Calculated properties

compound & space group & functional & correction by AFQMC to the cohesive energy [eV per atom] \\
\hline
tristrontium aluminate & C2/m & AFQMC on cohesion (against r2SCAN) & -0.06 \\
SrCa2P2 & P-3m1 & AFQMC on cohesion (against r2SCAN+rVV10) & -0.31 \\
Se4 Sn1 Y2 & R-3m & AFQMC on cohesion (against r2SCAN+rVV10) & -0.06 \\